With r2SCAN with HSE06 band edges, we obtain for an O substitutional on S in arsenopyrite-type RuSSb (remark: further charges may be stable) a zero phonon line (hole capture at charge -1) of 1.23 eV, a relaxation energy (hole capture at charge -1) of 0.27 eV, a mean phonon energy (hole capture at charge -1) of 27 meV, a lower bound on the Huang Rhys factor (hole capture at charge -1) of 9.8, a classical barrier to nonradiative capture (hole capture at charge -1) of 0.87 eV and an emission peak if radiative (hole capture at charge -1) of 0.96 eV.
Calculations on CrF$_6$Li$_2$ (#14) with r2SCAN+U yield a magnetisation of 0.25 T.
Calculations on Zr2Fe3Ir (R-3m) with DFT (r2SCAN) yield an electrons per atom (filled shells, Zr 4d) of 3.1, a band centre from the Fermi level (filled shells, Zr 4d) of -2.52 eV, an electrons per atom (filled shells, Fe 3d) of 6.7, a band centre from the Fermi level (filled shells, Fe 3d) of -2.89 eV, an electrons per atom (filled shells, Ir 5d) of 8.0 and a band centre from the Fermi level (filled shells, Ir 5d) of -3.68 eV.
With DFT (r2SCAN), we obtain for Pt2AgSi4 (R-3m) a states at the Fermi level per eV per atom of its element (Pt 5d) of 0.14, a states at the Fermi level per eV per atom of its element (Ag 4d) of 0.081 and a states at the Fermi level per eV per atom of its element (Si 3p) of 0.27.
With DFT (r2SCAN), we obtain for AgNdSn (#186) a plasma frequency of 1.61 eV, a rms Fermi velocity of 4.42 ×10⁵ m/s, a resistivity times mean free path of 99.8 ×10⁻¹⁶ Ω m², a lowest plasma frequency of 1.10 eV, a highest plasma frequency of 1.82 eV and a resistivity times mean free path along best axis of 83.5 ×10⁻¹⁶ Ω m².
With DFT-PBEsol, we obtain for Au$_6$TiY (#25) a density of states within about 0.4 eV of the Fermi level of 0.494 states/eV per atom.
Calculations on a small electron polaron in tetragonal FOY (#129) with DFT (r2SCAN) (remark: the carrier may be free) yield a trapping energy of 0.66 eV, a level below conduction band of 2.26 eV and a distortion energy of 1.60 eV.
Calculations on the neutral Ca vacancy in a sheet of Br$_6$Ca$_2$Mn (27-atom cell) with DFT-PBEsol yield a net spin moment of the cell of 13 μB and a largest spin moment on one atom of 4.403 μB.
With BEEF-vdW, we obtain for the (010) face of Ga$_5$NiPdSr (#44) (10.7 Å film) a work function of 4.06 eV.
Calculations on FeSb$_2$ (#140) with DFT (r2SCAN) (remark: doubtful) yield a lowest optical phonon at the zone centre (negative if imaginary) of 69.77 cm⁻¹.
With PBEsol+DMFT at 600 K with a fixed double counting, we obtain for B$_2$FeMn$_2$ (#127) a magnetic ions' share of the states at the poorer edge of the gap by DMFT, taken as 0 if there is no gap or a wide band sets it of 0.00 % and a mean lasting moment of the Mn atoms by DMFT of 1.38 μB.
With LDA (VWN), we obtain for CeNi$_2$ (#227) a density of states within about 0.4 eV of the Fermi level of 2.115 states/eV per atom.
With DFT-PBEsol, we obtain for ordered In$_{0.25}$Al$_{0.75}$As (#6) a density of 4.265 g/cm³, a mean distance to the nearest neighbour of 2.474 Å, a lattice constant a of 6.701 Å, a lattice constant b of 4.079 Å, a lattice constant c of 7.058 Å and a β of the conventional cell of 90.05 °.
With r2SCAN+U shifted to the HSE06 gap, we obtain for Co$_2$F$_6$Ra (#162) a refractive index at 589 nm (across c) of 1.51 and a refractive index at 589 nm (along c) of 1.50.
With DFT (r2SCAN), we obtain for KPaWO6 (Imma) an electron density of states mass of 2.5 m_e, an effective density of conduction states at 300 K of 9.8e+19 per cm³, a distance to the next conduction band of 0.04 eV, a hole mass of 2.8 m_e, a hole density of states mass of 3.0 m_e and an effective density of valence states at 300 K of 1.3e+20 per cm³.
Calculations on AuMnPd (#8) with DFT (r2SCAN) yield a mean Bader charge (Mn) of 0.96 e, a mean Bader charge (Pd) of -0.39 e and a mean Bader charge (Au) of -0.57 e.